Computed values

According to MACE-MPA-0 (machine-learned potential), Sr₃Sc₂Cu₂O₅Se₂ (I4/mmm, #139) has a cell volume V of 456.3 Å³, a number of formula units Z of 2 and a volume per atom of 16.29 Å³.
According to EAM (force field), Co₅Pd (R32, #155) has a cell volume V (hexagonal axes, Z = 3) of 213.1 Å³.
At the DFT (r2SCAN) level, Pa₃ZrS₄ (R3̄m, #166) shows a cell volume V (hexagonal axes) of 481.7 Å³ and a number of atoms in the cell of 24.
At the DFT (r2SCAN) level, SrNi4ZnP3 (Cmcm) shows a cell volume V of 507.6 Å³, a number of formula units Z of 4 and a volume per atom of 14.10 Å³.
According to PET-MAD-S 1.6 (machine-learned potential), Cs2CdGeCl6 (Fm-3m) has a cell volume V (40 atoms) of 1175 Å³.
At the DFT-PBE level, NbW (P2₁/m, #11) shows a cell volume V of 67.60 Å³, a number of formula units Z of 2 and a volume per atom of 16.90 Å³.
According to DFT-PBEsol, Cs₂MnF₂Cl₄ (I4/mmm, #139) has a cell volume V of 482.0 Å³ and a number of atoms in the cell of 18.
According to MACE-MPA-0 (machine-learned potential), Zr8Au4Zn3Hg (Immm) has a cell volume V of 628.9 Å³ and a number of formula units Z of 2.
According to GFN1-xTB (tight binding), NbMo3Se8 (Imm2) has a cell volume V of 461.4 Å³ and a number of formula units Z of 2.
At the BEEF-vdW level, Mo₂CrSi₆ (C222, #21) shows a cell volume V (Z = 2) of 233.8 Å³.
According to r2SCAN+U, Bi2NiRuO6 (P21/c) has a cell volume V of 246.0 Å³ and a number of formula units Z of 2.
According to hybrid DFT (HSE06), ScIn₃S₆ (P2₁/m, #11) has a cell volume V (Z = 2) of 417.3 Å³ and a volume per atom of 20.86 Å³.
At the DFT (r2SCAN) level, TiCrNi₆ (P6̄m2, #187) shows a cell volume V of 89.44 Å³ and a number of formula units Z of 1.
At the DFT-PBE level, ScGe2TaO8 (I-4) shows a cell volume V of 247.5 Å³ and a number of atoms in the cell of 24.
According to vdW-DF2, Ti2Pt2Cu2InAl (P-4m2) has a cell volume V of 132.3 Å³ and a number of formula units Z of 1.
At the DFT-PBEsol level, Cd₂(CN₂)F₂ (P2/m, #10) shows a cell volume V of 198.7 Å³ and a number of atoms in the cell of 14.